At the r2SCAN meta-GGA level, the calcium ruthenium boride CaRu2B2 in C2/c shows an electrons per atom (filled shells, Ru 4d) of 7.4, a band centre from the Fermi level (filled shells, Ru 4d) of -2.93 eV, an electrons per atom (filled shells, B 2p) of 2.4 and a band centre from the Fermi level (filled shells, B 2p) of -3.65 eV.
According to r2SCAN+rVV10, C13H13BrO3S in P-1 has an electrons per atom (filled shells, S 3p) of 4.0, a band centre from the valence band top (filled shells, S 3p) of -2.06 eV, an electrons per atom (filled shells, Br 4p) of 5.0 and a band centre from the valence band top (filled shells, Br 4p) of -2.53 eV.
According to r2SCAN meta-GGA, the lanthanum iron germanide La2Fe3Ge5 in C2/m has an electrons per atom (filled shells, Ge 4s) of 1.4, a band centre from the Fermi level (filled shells, Ge 4s) of -8.82 eV, an electrons per atom (filled shells, Ge 4p) of 2.9 and a band centre from the Fermi level (filled shells, Ge 4p) of -3.29 eV.
At the r2SCAN meta-GGA level, K3La(AsO4)2 in P21 shows an electrons per atom (filled shells, As 4s) of 0.5, a band centre from the valence band top (filled shells, As 4s) of -7.45 eV, an electrons per atom (filled shells, As 4p) of 1.2, a band centre from the valence band top (filled shells, As 4p) of -4.04 eV, an electrons per atom (filled shells, O 2p) of 5.0 and a band centre from the valence band top (filled shells, O 2p) of -1.73 eV.
According to r2SCAN meta-GGA, MgRhCu2 in P4/mmm has an electrons per atom (filled shells, Rh 4d) of 8.8, a band centre from the Fermi level (filled shells, Rh 4d) of -2.04 eV, an electrons per atom (filled shells, Cu 3d) of 9.8 and a band centre from the Fermi level (filled shells, Cu 3d) of -2.67 eV.
At the r2SCAN meta-GGA level, KYb(NH2)4 in C2/c shows an electrons per atom (filled shells, N 2p) of 4.4, a band centre from the valence band top (filled shells, N 2p) of -2.97 eV, an electrons per atom (filled shells, H 1s) of 0.4 and a band centre from the valence band top (filled shells, H 1s) of -5.77 eV.
According to r2SCAN+rVV10, the lithium indium zirconium bromide LiInZrBr6 in P-31c has an electrons per atom (filled shells, In 5s) of 1.9, a band centre from the valence band top (filled shells, In 5s) of -2.52 eV, an electrons per atom (filled shells, In 5p) of 0.8, an electrons per atom (filled shells, Zr 4d) of 2.5, an electrons per atom (filled shells, Br 4p) of 5.4 and a band centre from the valence band top (filled shells, Br 4p) of -2.89 eV.
At the r2SCAN+rVV10 level, PbIn4S7 in Pmn21 shows an electrons per atom (filled shells, S 3p) of 4.6 and a band centre from the valence band top (filled shells, S 3p) of -2.04 eV.